r²SCAN gives zinc-blende beryllium telluride (+0.8% biaxial strain in the (111) plane) an effective mass of electrons of 0.36 m_e.
r²SCAN predicts that Pb3TeO4I2 in Amm2, #38 has an average Bader volume of Pb of 23.1 Å3, an average Bader volume of Te of 18.8 Å3, an average Bader volume of I of 41.8 Å3 and an average Bader volume of O of 14.0 Å3.
r²SCAN gives MgBeH4 in I41/amd, #141 a volume per atom of 8.2 Å^3/atom.
r²SCAN gives CaCu2Au4 in I4/mmm, #139 an average Bader volume of Ca of 12.5 Å3, an average Bader volume of Cu of 12.5 Å3 and an average Bader volume of Au of 21.5 Å3.
r²SCAN gives ordered KAl0.5Ga0.5S2 in C2, #5 an incompressibility of 17 GPa.
HSE12s gives BaLa2O4 in Cmcm, #63 a volume per atom of 18.2 Å^3/atom.
r2SCAN+rVV10 predicts that Sc3InN(110) on Hf3Te2(001) has a work of separation of 1.25 J m-2, a shortest nearest-neighbour distance across the interface of 2.81 angstrom and a contact potential across the interface of -1.16 eV.
r2SCAN+rVV10 gives C6H16N6O10Zn in C2/c, #15 an average Bader volume of Zn of 9.3 Å3, an average Bader volume of C of 4.8 Å3, an average Bader volume of O of 16.3 Å3, an average Bader volume of N of 16.8 Å3 and an average Bader volume of H of 2.4 Å3.
strained cells' stresses (r2SCAN+rVV10) predicts that ZrSe2 in P-3m1 (temperature: 300, bands: hse06, carriers: electrons, doping: 19) has a longitudinal modulus used as AMSET input of 66 GPa.
r2SCAN with HSE06 band edges gives a Ge self-interstitial in ordered Sn0.25Ge0.75O2 in Immm, #71 (in the growth that favours it most) (remark: further charges may be stable) an energy of formation for net charge +4 with the electron chemical potential at the VBM of -6.03 eV.
the study of adsorption in HSE06+D4 (starting from r2SCAN's structures) predicts that a (001)-oriented C26H26O2N10S14 surface in P-1, #2 has an E_ads of H2O (HSE06+D4) of -0.39 eV.
r²SCAN predicts that Ni9SiSb2 in P4/mmm has an electric field gradient (EFG) Vzz at silicon nuclei of -0.64 ×10²¹ V/m², an asymmetry parameter η of the Si EFG tensor of 0.00, an electric field gradient (EFG) Vzz at antimony nuclei of 2.71 ×10²¹ V/m², an asymmetry parameter η of the Sb EFG tensor of 0.00, a magnitude of CQ(Sb) of 35.6 MHz and a Sb NQR frequency ν_NQR (highest line) of 10.7 MHz.